Computed values

formula, space group, method, calculated nonpolar reference bandgap [eV]
Ca2GeP2, Cmc2_1, r²SCAN, 0.23
Na2W2O7, Cmc2_1, r²SCAN, 2.19
Ca3Mo2O7, Cc, r2SCAN+U, 1.47
ZnBeSe2, Pna2_1, r²SCAN, 2.81